We ran r2SCAN+D3(BJ) on Al2NP (Pmc21) and found that its volume of the conventional unit cell is 116.3 Å³ and its number of formula units Z is 2. We ran GGA-PBEsol on Y₄GeBiSe₂ (P2/m, #10) and found that its volume of the conventional unit cell is 202.7 Å³, its number of formula units Z is 1 and its volume per atom is 25.33 Å³. When ScVSi (P4/nmm, #129) is calculated with r²SCAN, the volume of the conventional unit cell (Z = 2) is 99.42 Å³. When Ta₂Ir₃Co₃ (P6̄m2, #187) is calculated with r²SCAN, the volume of the conventional unit cell (8 atoms) is 108.3 Å³. We ran PET-MAD-S 1.6 (machine-learned potential) on Hf5ZrGa2N2 (Cm) and found that its volume of the conventional unit cell is 328.9 Å³ and its number of formula units Z is 2. We ran revPBE on FeSi₂ (Cmce, #64) and found that its volume of the conventional unit cell is 607.2 Å³ and its number of atoms in the cell is 48. When FeIr₂Al₃ (P4/mmm, #123) is calculated with r²SCAN, the volume of the conventional unit cell is 76.44 Å³, the number of atoms in the cell is 6 and the volume per atom is 12.74 Å³. When Zn₂WMoN₄ (P6̄m2, #187) is calculated with SCAN+rVV10, the volume of the conventional unit cell is 77.86 Å³ and the number of atoms in the cell is 8. When cubic TiAl₃ is calculated with TPSS, the volume of the conventional unit cell (4 atoms) is 61.89 Å³. We ran r2SCAN+U on delafossite CuFeO₂ and found that its volume of the conventional unit cell (hexagonal axes, 12 atoms) is 137.0 Å³ and its volume per atom is 11.42 Å³. We ran r²SCAN on Ti₅VC₃ (C2/m, #12) and found that its volume of the conventional unit cell (Z = 4) is 458.6 Å³. When KCrAs₂O₇ (P1̄, #2) is calculated with r2SCAN+U, the volume of the conventional unit cell (22 atoms) is 307.1 Å³. We ran GGA-PBEsol on CrWN₂ (R3̄m, #166) (remark: not the ground state) and found that its volume of the conventional unit cell (hexagonal axes, Z = 3) is 112.2 Å³. When wurtzite ZnSe (P6₃mc, #186) is calculated with PBE+D3(BJ), the volume of the conventional unit cell is 91.48 Å³ and the number of atoms in the cell is 4. When MgZnO₂ (I4₁/amd, #141) is calculated with PET-OMAD-S (machine-learned potential), the volume of the conventional unit cell is 152.7 Å³ and the number of formula units Z is 4. When YSeI (Pmmn, #59) is calculated with r2SCAN+rVV10, the volume of the conventional unit cell is 210.7 Å³ and the number of formula units Z is 2.